Calculations on Ca2LaBi5 (I4/mmm) with r2SCAN+rVV10 yield an unscreened Drude ħω_p of 4.84 eV, a lowest of the three principal unscreened plasma energies of 4.28 eV, a position of the lowest plasmon resonance of 12.07 eV, a localized surface plasmon resonance quality factor −ε1/ε2 at 633 nm of 0.29, an opaque-surface solar absorptance α_sol of 41 % and a visible transmittance T_vis at a film thickness of 10 nm of 30 %.
Calculations on Ca2Ge3Pd (#191) with r²SCAN yield an unscreened Drude ħω_p of 3.37 eV, a lowest of the three principal unscreened plasma energies of 2.98 eV, a position of the lowest plasmon resonance of 1.34 eV, a transparency window width above the plasmon energy of 0.00 eV, an opaque-surface solar absorptance α_sol of 54 % and a visible transmittance T_vis at a film thickness of 10 nm of 26 %.